First-principles data

Task: estimate the r2SCAN+rVV10 result for Hf₂Te₃ in #11.
Answer: reflectance trough wavelength 720 nm and dip reflectivity R_dip 32 %

Q: What does DFT-r2SCAN give for Ba₂Zn₂GeSi in #187?
A: The reflectance trough wavelength is 460 nm and the dip reflectivity R_dip is 34 %.

Task: estimate the DFT-r2SCAN result for Pt₃In₈Ga in #221.
Answer: reflectance trough wavelength 650 nm and dip reflectivity R_dip 57 %

Q: What does DFT-r2SCAN give for Zr₃ZnC₂ in #194?
A: The reflectance trough wavelength is 590 nm and the dip reflectivity R_dip is 31 %.

Q: What does DFT-r2SCAN give for CuTiS₂ in #160?
A: The reflectance trough wavelength is 500 nm and the dip reflectivity R_dip is 27 %.

Q: What does DFT-r2SCAN give for Sc₅Ru₆Sn in #65?
A: The reflectance trough wavelength is 680 nm and the dip reflectivity R_dip is 33 %.

Task: estimate the DFT-r2SCAN result for Sr₂RuRh₃Si₄ in #115.
Answer: reflectance trough wavelength 490 nm and dip reflectivity R_dip 39 %

Q: What does DFT-r2SCAN give for costibite CoSbS in #31?
A: The reflectance trough wavelength is 440 nm and the dip reflectivity R_dip is 44 %.

Task: estimate the DFT-r2SCAN result for LaNiPdAl₅ in #44.
Answer: reflectance trough wavelength 690 nm and dip reflectivity R_dip 52 %

Q: What does r2SCAN+rVV10 give for Ba2Sc2Si2O in I4/mmm?
A: The reflectance trough wavelength is 450 nm and the dip reflectivity R_dip is 35 %.

Task: estimate the DFT-r2SCAN result for CuNi₂Te₄ in #227.
Answer: reflectance trough wavelength 650 nm and dip reflectivity R_dip 50 %

Q: What does DFT-r2SCAN give for La₂IrPtZn in #129?
A: The reflectance trough wavelength is 420 nm and the dip reflectivity R_dip is 49 %.